Fe4Ni5Rh4 intermetallic in I4/m
functional: DFT (r2SCAN)
⟨q_Bader⟩(Fe): 0.58 e
⟨q_Bader⟩(Ni): -0.12 e
⟨q_Bader⟩(Rh): -0.44 e

FeVO4 (iron vanadium oxide) in Pnc2
functional: r²SCAN+U
⟨q_Bader⟩(Fe): 1.98 e
⟨q_Bader⟩(V): 2.37 e
⟨q_Bader⟩(O): -1.09 e

ZrCrAs (zirconium chromium arsenide) in P-62m
functional: DFT (r2SCAN)
⟨q_Bader⟩(Zr): 1.34 e
⟨q_Bader⟩(Cr): 0.35 e
⟨q_Bader⟩(As): -1.69 e

Er2Ge2O7 in P41212
functional: DFT (r2SCAN)
⟨q_Bader⟩(Er): 2.26 e
⟨q_Bader⟩(Ge): 2.48 e
⟨q_Bader⟩(O): -1.35 e

NaBaZr2F11 (sodium barium zirconium fluoride) in I41/a
functional: DFT (r2SCAN)
⟨q_Bader⟩(Na): 0.92 e
⟨q_Bader⟩(Ba): 1.77 e
⟨q_Bader⟩(Zr): 2.90 e
⟨q_Bader⟩(F): -0.77 e

Sr2ZnGa2 in C2/m
functional: DFT (r2SCAN)
⟨q_Bader⟩(Sr): 1.29 e
⟨q_Bader⟩(Zn): -0.50 e
⟨q_Bader⟩(Ga): -1.04 e

RbKMg2H6 (rubidium potassium magnesium hydride) in P4/mmm
functional: DFT (r2SCAN)
⟨q_Bader⟩(Rb): 0.75 e
⟨q_Bader⟩(K): 0.79 e
⟨q_Bader⟩(Mg): 1.65 e
⟨q_Bader⟩(H): -0.81 e

C10H10N2O2S in Cc
functional: r²SCAN+rVV10
⟨q_Bader⟩(C): 0.36 e
⟨q_Bader⟩(H): 0.12 e
⟨q_Bader⟩(O): -1.19 e
⟨q_Bader⟩(N): -1.31 e
⟨q_Bader⟩(S): 0.19 e

Ca2Ni3PtSi4 in P-4m2
functional: DFT (r2SCAN)
⟨q_Bader⟩(Ca): 1.38 e
⟨q_Bader⟩(Ni): -0.67 e
⟨q_Bader⟩(Pt): -1.71 e
⟨q_Bader⟩(Si): 0.24 e

Ba2Au4In2Ga intermetallic in I4/mmm
functional: DFT (r2SCAN)
⟨q_Bader⟩(Ba): 1.34 e
⟨q_Bader⟩(Au): -0.88 e
⟨q_Bader⟩(In): 0.23 e
⟨q_Bader⟩(Ga): 0.39 e

Tb2CuGe6 (terbium copper germanide) in Amm2
functional: DFT (r2SCAN)
⟨q_Bader⟩(Tb): 1.52 e
⟨q_Bader⟩(Cu): -0.38 e
⟨q_Bader⟩(Ge): -0.44 e